According to DFT (r2SCAN), ordered TlBr₀.₅Cl₀.₅ [R3̄m] has an ε∞ (r2SCAN) of 4.47. According to DFT (r2SCAN), ordered Sr₁.₅Ca₁.₅P₂ [P3m1] has an ε∞ (r2SCAN) of 6.04. According to DFT (r2SCAN), sodium tricyanomethanide [R3̄c] has an ε∞ (r2SCAN) of 2.66. At the DFT (r2SCAN) level, Rb3Cu3As2 [R-3m] shows an ε∞ (r2SCAN) of 6.50.